First-principles data

[DFT (r2SCAN)] LaMgCdGe2 [I-4m2]: energy above hull (E_hull) = 28 meV atom⁻¹, cohesive energy (E_coh) = 3.44 eV atom⁻¹, N(EF) = 0.43 per eV per atom, band-structure Sommerfeld coefficient γ_band = 5.00 mJ/(mol K²), density = 6.17 g/cc
[DFT (r2SCAN)] Ce3CBi [#221]: energy above hull (E_hull) = 5 meV atom⁻¹, cohesive energy (E_coh) = 4.99 eV atom⁻¹, N(EF) = 1.44 per eV per atom, band-structure Sommerfeld coefficient γ_band = 17.00 mJ/(mol K²), density = 8.19 g/cc, SOC-corrected formation energy = -0.610 eV atom⁻¹
[DFT (r2SCAN)] Sc3TiCu2 [#99]: energy above hull (E_hull) = 104 meV atom⁻¹, cohesive energy (E_coh) = 4.18 eV atom⁻¹, N(EF) = 0.75 per eV per atom, band-structure Sommerfeld coefficient γ_band = 10.68 mJ/(mol K²), density = 4.59 g/cc
[DFT (r2SCAN)] MnPdRhS4 [#74]: energy above hull (E_hull) = 57 meV atom⁻¹, cohesive energy (E_coh) = 4.15 eV atom⁻¹, N(EF) = 0.52 per eV per atom, band-structure Sommerfeld coefficient γ_band = 8.68 mJ/(mol K²), density = 5.34 g/cc